Computed values

formula, symmetry, case, theory, atomic volume [Å^3/atom]
Bi4Se3Te3, R3m, +2.4% uniaxial strain along [11-20], r2SCAN+D3(BJ), 32.1
titanium tantalum germanide Ti2TaGe3, Pmmm, -, r2SCAN, 15.9